Computed values

r²SCAN predicts that the Ba₃Sn₅(110) surface (space group Cmcm) (Sn-terminated, with Ba beneath) has a work function of 2.90 eV.

vdW-DF2 predicts that the Pd₄Te(001) surface (space group P4̄2₁c) (5.7 Å film) has a work function of 5.12 eV.

PBEsol predicts that the Sc₂AsSe(112̄0) surface (space group R3̄m) (3.8 Å film) has a work function of 3.47 eV.

r²SCAN gives the Mo₅Ge₃(001) surface (space group I4/mcm) a work function of 4.32 eV.

r2SCAN+rVV10 gives the (10-2) surface of CaSb2 (space group P21/m) (ending in Sb over Sb and Ca) a work function of 3.68 eV.

r²SCAN predicts that the Y₃Ni₄B₄C₃(103) surface (space group I4/mmm) (Y-terminated, with Y and Ni beneath) has a work function of 2.61 eV.

SOGGA predicts that the ZnAl(110) surface (space group P4/mmm) (7.9 Å film) has a work function of 4.50 eV.

r²SCAN gives the ZrMn₆GaSn₅(0001) surface (space group P6̄m2) a work function of 4.53 eV.

HSE06 gives a thin film exposing the (100) face of Pt₄In (about 9 Å thick ({310} on the underlying cubic axes), with Ir for the outermost Pt) a work function of 4.86 eV.

r²SCAN predicts that the Sc₄ZrN₄(201) surface (space group C2/m) has a work function of 2.79 eV.

r²SCAN predicts that the TaW₂Mo(101) surface (space group Immm) (W-terminated, with Ta beneath) has a work function of 3.93 eV.

r²SCAN predicts that the antiperovskite Ti₃InN(310) surface has a work function of 3.73 eV.

r²SCAN gives a (001) film of TiTa2Ge6 (about 14 Å thick ({0001} on the underlying hexagonal axes)) a work function of 4.31 eV.

r²SCAN gives the (10-11) surface of Hf2AlN (space group R-3m) (ending in Hf over N) a work function of 4.00 eV.

PBEsol gives the (110) surface of V2FeNiSn2 (space group I-42d) (4.1 Å film) a work function of 4.46 eV.

r²SCAN gives a (010) film of Au2Zn2Al (about 14 Å thick (on the ordered crystal's own axes)) a work function of 4.43 eV.